| Compound | Symmetry | Functional | Result |
|---|---|---|---|
| YZrFeGe2 | C2/m, No. 12 | r²SCAN | density 6.967 g/cm³; avg. NN distance r_NN 2.543 Å; unit-cell parameter a 10.27 Å; lattice constant b 4.088 Å; c 9.964 Å; angle between the a and c axes of the conventional cell 119.7 deg |
| SrLa2Zn2Ga2 | R-3m, No. 166 | r²SCAN | volume per atom 25 Å³/atom |
| ZnUF6 | C2/m | r²SCAN+U | magnetic moment at the U site 1.67 μ_B |
| Tl2Al2Sb2O7 | P-3m1, No. 164 | r²SCAN | main component V_zz of the EFG tensor at Tl 3.24 ×10²¹ V/m²; Tl quadrupolar asymmetry parameter η_Q 0.00; main component V_zz of the EFG tensor at Al -0.74 ×10²¹ V/m²; Al quadrupolar asymmetry parameter η_Q 0.00; magnitude of the Al quadrupole coupling constant 2.62 MHz; highest Al NQR frequency 0.785 MHz |
| Mg3ZnTe4 | P-43m, No. 215 | r²SCAN and r²SCAN+rVV10 | high-frequency relative permittivity 5.57; ionic dielectric constant 2.40; index of refraction (n) 2.36; Δn 0.000; normal-incidence reflectance below the band gap 0.164; electronic polarizability α_e 36.9 Å³ per formula unit |
| Yb3AsN | Pnma, No. 62 | r²SCAN | volume per atom 20 Å³/atom |
| C14H16N2O2S4 | P21/c | r²SCAN+rVV10 | first-neighbor distance r(H–N) 1.02 Å; first-neighbor distance r(C–H) 1.09 Å; first-neighbor distance r(C–O) 1.23 Å; first-neighbor distance r(C–N) 1.36 Å; nearest-neighbour spacing d(C–C) 1.40 Å; first-neighbor distance r(C–S) 1.75 Å |
| SrY2S4 | Pnma, No. 62 | r²SCAN | c_V(298 K) 0.412 J/(g K) |